Calculated properties

compound; symmetry; theory; orbital-resolved DOS at EF for Ca 3d (eV⁻¹ per Ca atom); orbital-resolved DOS at EF for Cu 3d (eV⁻¹ per Cu atom)
Ca2Mg3Cu; P6_3/mmc, hexagonal; DFT-r2SCAN; 0.79; 0.055